DFT results

Compound, Symmetry, Theory, Mean lattice thermal conductivity at 300 K [W/(m K)], Lattice thermal conductivity across the c axis at 300 K [W/(m K)], Mean lattice thermal conductivity at 300 K with a single isotope of each element [W/(m K)]
BiIn3P2, I-4m2, DFT (PBEsol), 4.557, 5.367, 4.562